Calculated properties

r²SCAN+rVV10 gives Sn2WO5 (space group P21/c) an electrons per atom (filled shells, O 2p) of 4.9 and a band centre from the valence band top (filled shells, O 2p) of -3.69 eV. r2SCAN meta-GGA predicts that Na₆RaO₄ (space group P4₂/nmc) has an electrons per atom (filled shells, O 2p) of 5.4 and a band centre from the valence band top (filled shells, O 2p) of -0.79 eV. r2SCAN meta-GGA gives Sc2AgGa (space group Fm-3m) an electrons per atom (filled shells, Sc 3d) of 1.8, a band centre from the Fermi level (filled shells, Sc 3d) of -1.89 eV, an electrons per atom (filled shells, Ag 4d) of 9.7, a band centre from the Fermi level (filled shells, Ag 4d) of -5.47 eV, an electrons per atom (filled shells, Ga 4s) of 1.3 and a band centre from the Fermi level (filled shells, Ga 4s) of -6.54 eV. r²SCAN+rVV10 predicts that C32H22Cl2N2O4Pd (space group P-1) has an electrons per atom (filled shells, C 2p) of 2.7, a band centre from the valence band top (filled shells, C 2p) of -5.06 eV, an electrons per atom (filled shells, O 2p) of 4.5, a band centre from the valence band top (filled shells, O 2p) of -4.79 eV, an electrons per atom (filled shells, Cl 3p) of 5.6 and a band centre from the valence band top (filled shells, Cl 3p) of -1.63 eV. r2SCAN meta-GGA predicts that Mn₃Si₅ (space group P-4n2) has an electrons per atom (filled shells, Mn 3d) of 6.2, a band centre from the Fermi level (filled shells, Mn 3d) of -1.98 eV, an electrons per atom (filled shells, Si 3p) of 2.7 and a band centre from the Fermi level (filled shells, Si 3p) of -4.61 eV. r2SCAN meta-GGA gives Sc2NiSn6 (space group Cmmm) an electrons per atom (filled shells, Sc 3d) of 2.0, a band centre from the Fermi level (filled shells, Sc 3d) of -1.68 eV, an electrons per atom (filled shells, Ni 3d) of 8.9, a band centre from the Fermi level (filled shells, Ni 3d) of -2.18 eV, an electrons per atom (filled shells, Sn 5s) of 1.4 and a band centre from the Fermi level (filled shells, Sn 5s) of -7.46 eV. r2SCAN meta-GGA predicts that Sc₃Zr₃MnBi₂ (space group P-62m) has an electrons per atom (filled shells, Sc 3d) of 1.8, a band centre from the Fermi level (filled shells, Sc 3d) of -1.38 eV, an electrons per atom (filled shells, Zr 4d) of 3.2, a band centre from the Fermi level (filled shells, Zr 4d) of -1.53 eV, an electrons per atom (filled shells, Mn 3d) of 5.6 and a band centre from the Fermi level (filled shells, Mn 3d) of -2.57 eV. r2SCAN meta-GGA predicts that Ba4Ag3Al (space group Pmm2) has an electrons per atom (filled shells, Ba 5p) of 6.0, a band centre from the Fermi level (filled shells, Ba 5p) of -14.43 eV, an electrons per atom (filled shells, Ag 4d) of 9.9, a band centre from the Fermi level (filled shells, Ag 4d) of -4.98 eV, an electrons per atom (filled shells, Al 3p) of 3.0 and a band centre from the Fermi level (filled shells, Al 3p) of -1.16 eV. r2SCAN meta-GGA gives SrLaSn₆ (space group R-3m) an electrons per atom (filled shells, Sn 5p) of 2.6 and a band centre from the Fermi level (filled shells, Sn 5p) of -2.76 eV. r²SCAN+rVV10 predicts that SbAs₂ (space group C2/m) has an electrons per atom (filled shells, Sb 5s) of 1.8, a band centre from the Fermi level (filled shells, Sb 5s) of -8.63 eV, an electrons per atom (filled shells, Sb 5p) of 3.0, a band centre from the Fermi level (filled shells, Sb 5p) of -2.46 eV, an electrons per atom (filled shells, As 4s) of 1.8 and a band centre from the Fermi level (filled shells, As 4s) of -10.40 eV. r²SCAN+U predicts that Bi₂ZnFeO₆ (space group R3) has an electrons per atom (filled shells, Fe 3d) of 5.7, a band centre from the valence band top (filled shells, Fe 3d) of -5.81 eV, an electrons per atom (filled shells, O 2p) of 5.1 and a band centre from the valence band top (filled shells, O 2p) of -2.99 eV. r²SCAN+rVV10 gives C₁₅H₁₉NO₃ (space group P2₁) an electrons per atom (filled shells, C 2p) of 2.8, a band centre from the valence band top (filled shells, C 2p) of -4.88 eV, an electrons per atom (filled shells, H 1s) of 0.7, a band centre from the valence band top (filled shells, H 1s) of -5.27 eV, an electrons per atom (filled shells, O 2p) of 4.6 and a band centre from the valence band top (filled shells, O 2p) of -3.93 eV. r2SCAN meta-GGA gives WMoNiB₂ (space group Imm2) an electrons per atom (filled shells, B 2p) of 2.6 and a band centre from the Fermi level (filled shells, B 2p) of -5.12 eV. r2SCAN meta-GGA gives Ti2Pd9Au (space group P4/mmm) an electrons per atom (filled shells, Ti 3d) of 2.6, a band centre from the Fermi level (filled shells, Ti 3d) of -2.57 eV, an electrons per atom (filled shells, Pd 4d) of 9.3, a band centre from the Fermi level (filled shells, Pd 4d) of -2.87 eV, an electrons per atom (filled shells, Au 5d) of 9.7 and a band centre from the Fermi level (filled shells, Au 5d) of -4.02 eV. r²SCAN+rVV10 predicts that RbI3 (space group Pnma) has an electrons per atom (filled shells, Rb 4p) of 6.0, a band centre from the valence band top (filled shells, Rb 4p) of -10.00 eV, an electrons per atom (filled shells, I 5p) of 5.2 and a band centre from the valence band top (filled shells, I 5p) of -1.43 eV. r2SCAN meta-GGA predicts that Fe3Zn13 (space group Amm2) has an electrons per atom (filled shells, Fe 3d) of 6.9, a band centre from the Fermi level (filled shells, Fe 3d) of -2.66 eV, an electrons per atom (filled shells, Zn 3d) of 10 and a band centre from the Fermi level (filled shells, Zn 3d) of -7.92 eV.